Formula  Space group  Case  Method  Remark  Result
barium tetragermanate-type BaSi4O9  P321  substitutional K impurity at the Ba site (K_Ba), in the growth environment that most promotes this defect  r²SCAN with HSE06 band edges  further charges may be stable  defect formation energy E^f for a mid-gap Fermi level -0.30 eV
Sr2InTeO6  P2_1/c  -  r2SCAN meta-GGA  -  intensity reflection coefficient at 450 nm 8 %; intensity reflection coefficient at 550 nm 9 %; intensity reflection coefficient at 633 nm 11 %; intensity reflection coefficient at 650 nm 12 %
AcBi2  P2_1/c  -  r²SCAN+rVV10  -  cell volume per atom 36 A^3/atom
PaVCl6  C2/m  -  r²SCAN+U+rVV10  -  J_s 0.22 T
yttrium oxytungstate (001)  P2_12_12_1  O termination above O, from the bulk band edges  r2SCAN meta-GGA  -  surface IP 8.1 eV
Y2ScIr2  P4/mbm  -  r2SCAN meta-GGA  -  DOS(E_F) (with SOC) 0.53 per eV per atom; cohesive energy including spin-orbit coupling 5.79 eV per atom
ZrV3S6  P6_322  -  r2SCAN meta-GGA  -  S quadrupolar coupling magnitude 2.74 MHz; maximum sulfur nuclear quadrupole resonance (NQR) frequency 1.51 MHz
C16H6O8Pb2  C2/m  substitutional N impurity at the O site (N_O), 8j site at (0.2, 0.19, 0.79), in equilibrium with the host's decomposition products  r²SCAN+rVV10 with HSE06 band edges  -  defect formation energy E^f for a mid-gap Fermi level 2.54 eV
WTe2  P-6m2  -1.5% biaxial strain in the (0001) plane  rev-vdW-DF2  -  cell volume per atom 25 A^3/atom
Ba2Pt4ZnGa3  P-4m2  -  r2SCAN meta-GGA  -  DOS(E_F) (with SOC) 0.48 per eV per atom
RbAuSiH6  P1  -  r2SCAN meta-GGA  -  hull distance 46 meV per atom; cohesive energy of the solid 2.64 eV per atom; D_calc 3.72 g/cm3; spin-orbit-corrected formation energy per atom -0.095 eV per atom
Li4PuO4  C2/m  -  r²SCAN+U  -  hull distance 105 meV per atom; D_calc 5.26 g/cm3